First-principles data

Compound & Symmetry & Theory & Remark & Result \\
\hline
InGaTe$_3$ & No. 36 & SevenNet-l3i5+D3(BJ) (machine-learned potential) & - & volume of the conventional unit cell 627.3 Å³; number of atoms in the cell 20; volume per atom 31.37 Å³ \\
Cd7S5SeTe & R3m & GGA-PBEsol & - & volume of the unit cell (hexagonal axes, Z = 3) 882.6 Å³ \\
Al$_6$N$_5$As & No. 8 & MACE-MPA-0 (machine-learned potential) & - & unit-cell volume 294.6 Å³; number of atoms in the cell 24 \\
Al$_2$NP & No. 156 & DFT-LDA & - & volume of the unit cell (Z = 1) 58.58 Å³ \\
NbSI$_3$ & No. 33 & r2SCAN+D4 & - & unit-cell volume 799.0 Å³; number of atoms in the cell 20 \\
In$_4$GeBi$_2$Te & No. 121 & r2SCAN+rVV10 & - & unit cell volume (Z = 2) 561.1 Å³; volume per atom 35.07 Å³ \\
In$_3$Se$_2$S$_2$ & No. 12 & r²SCAN & - & unit cell volume 352.0 Å³; number of atoms in the cell 14 \\
AlSiO$_2$N & No. 9 & r²SCAN & - & unit-cell volume 252.4 Å³; number of atoms in the cell 20; volume per atom 12.62 Å³ \\
LaZr4S8 & R-3m & r²SCAN & - & conventional cell volume (hexagonal axes, 39 atoms) 946.9 Å³ \\
CuInGa$_5$ & No. 123 & r²SCAN & - & unit cell volume (Z = 1) 129.3 Å³ \\
BaSnHf$_2$O$_6$ & No. 121 & SevenNet-0 (machine-learned potential) & - & unit-cell volume 288.5 Å³; number of formula units Z 2; volume per atom 14.42 Å³ \\
La$_4$Sb$_3$Te & No. 139 & r2SCAN+rVV10 & - & cell volume (Z = 2) 552.0 Å³; volume per atom 34.50 Å³ \\
Ga$_7$NSb$_6$ & No. 119 & PET-OMAD-S (machine-learned potential) & - & unit cell volume (28 atoms) 709.3 Å³ \\
ThCr2Si2-type Ba-122 & - & RPBE & - & unit-cell volume (10 atoms) 215.3 Å³; volume per atom 21.53 Å³ \\
GeSiC$_2$ & No. 187 & r2SCAN+rVV10 & - & unit cell volume 60.26 Å³; number of formula units Z 1 \\
BeIn$_2$Se$_4$ & No. 82 & r2SCAN+rVV10 & - & volume of the unit cell (14 atoms) 351.7 Å³ \\
AgZnInSe$_3$ & No. 1 & PET-OMAD-S (machine-learned potential) & - & unit cell volume (6 atoms) 153.4 Å³ \\
YAlCl6 & C2 & HSE06+D3 & - & unit cell volume (Z = 2) 433.7 Å³ \\
brucite Mg(OH)2 & P-3m1 & r2SCAN+rVV10 & - & volume of the conventional unit cell (5 atoms) 39.20 Å³ \\
PtAu$_2$Zn$_8$ & No. 12 & r²SCAN & - & volume of the unit cell 340.1 Å³; number of atoms in the cell 22 \\
PdNiAuIn & No. 47 & SevenNet-0 (machine-learned potential) & doubtful: it relaxed to a cell whose proportions differ from the given one's by over 8% & unit cell volume (4 atoms) 64.36 Å³ \\
Cd3Zn3C2Te2 & Cmm2 & PET-MAD-S 1.6 (machine-learned potential) & - & conventional cell volume 400.4 Å³; number of formula units Z 2 \\
skutterudite KCo$_4$Sb$_{12}$ & - & r2SCAN+rVV10 & - & unit-cell volume 757.9 Å³; number of formula units Z 2 \\
cubic double perovskite barium zinc tungstate & - & revPBE & - & unit cell volume (Z = 4) 562.1 Å³ \\